DFT results

## TaSiC2 (space group Pmn21, orthorhombic)
LAK results
computed bandgap: 0.00 eV

## MgAs4 (space group P41212, tetragonal)
r2SCAN results
average frequency weighted by the Mg partial VDOS: 203 1/cm
average frequency weighted by the As partial VDOS: 169 1/cm